CsCa(CO$_{3}$)F (space group P-62m)
functional: DFT-r2SCAN
unit cell volume: 339.4 Å³
number of atoms in the cell: 21

ordered PdTe$_{0.5}$Se$_{1.5}$ (space group P2$_{1}$)
functional: DFT-PBEsol
unit cell volume (12 atoms): 245.0 Å³

BaSrZr$_{2}$O$_{6}$ (space group I-42m)
functional: rigid-ion Morse (force field)
volume of the conventional unit cell: 290.4 Å³
number of formula units Z: 2
volume per atom: 14.52 Å³

La$_{2}$Co$_{3}$Ir (space group R-3m)
functional: MACE-MPA-0 (machine-learned potential)
unit cell volume (hexagonal axes): 310.2 Å³
number of atoms in the cell: 18
volume per atom: 17.24 Å³

LiAuF$_{4}$ (space group C2/c)
functional: DFT-r2SCAN
unit cell volume: 320.6 Å³
number of formula units Z: 4

AgSb$_{2}$Sn (space group P4mm)
functional: DFT-r2SCAN
unit-cell volume (Z = 1): 98.35 Å³

VMoSiGe$_{3}$ (space group Cm)
functional: HSE12
cell volume (Z = 2): 168.1 Å³

PbCdSTe (space group Pmmn)
functional: PET-OMAD-S (machine-learned potential)
cell volume V (8 atoms): 208.9 Å³
volume per atom: 26.11 Å³

rock-salt VC (space group Fm-3m)
functional: GFN1-xTB (tight binding)
unit cell volume (Z = 4): 70.08 Å³

CsSCN (space group Pnma)
functional: SCAN
cell volume (16 atoms): 420.0 Å³

In$_{2}$Ga$_{2}$Bi$_{2}$AsSb (space group C2)
functional: DFT-r2SCAN
cell volume V: 507.9 Å³
number of formula units Z: 2

HgPb$_{2}$Br$_{4}$ (space group C2/m)
functional: r2SCAN+rVV10
unit cell volume: 504.3 Å³
number of atoms in the cell: 14

MnPt7 (space group I4/mmm)
functional: MACE-MPA-0 (machine-learned potential)
unit cell volume: 247.9 Å³
number of formula units Z: 2

TmSmFe4Co13 (space group R3m)
functional: DFT-PBE
unit cell volume (hexagonal axes, Z = 3): 733.0 Å³

rock-salt ScSb (space group Fm-3m)
functional: MACE-MPA-0 (machine-learned potential)
volume of the conventional unit cell (Z = 4): 204.5 Å³

GeBO$_{3}$ (space group Cm)
functional: DFT-r2SCAN
volume of the unit cell: 329.8 Å³
number of formula units Z: 4

A15 Ta$_{3}$Si
functional: PET-MAD-S 1.6 (machine-learned potential)
volume of the conventional unit cell (8 atoms): 132.6 Å³

CuBrCl (space group P2/m)
functional: r2SCAN+D3(BJ)
remark: doubtful
unit cell volume: 140.4 Å³
number of atoms in the cell: 6
volume per atom: 23.40 Å³

MnFeS2 (space group P-4m2)
functional: DFT (LDA)
remark: doubtful
cell volume V (Z = 1): 61.06 Å³

BaSrAuGe (space group R3m)
functional: DFT-PBEsol
cell volume (hexagonal axes): 439.5 Å³
number of atoms in the cell: 12

InSbS$_{3}$ (space group Cm)
functional: DFT (LDA)
unit cell volume: 225.1 Å³
number of atoms in the cell: 10
volume per atom: 22.51 Å³

Rb2ZnSnTe4 (space group I-42m)
functional: r2SCAN+D3(BJ)-ATM
cell volume V (16 atoms): 559.7 Å³

NaSr$_{5}$Ti$_{4}$V$_{2}$N$_{12}$ (space group P4mm)
functional: DFT-PBEsol
volume of the unit cell (24 atoms): 331.2 Å³

rock-salt NbC
functional: DFT-r2SCAN
cell volume: 90.08 Å³
number of formula units Z: 4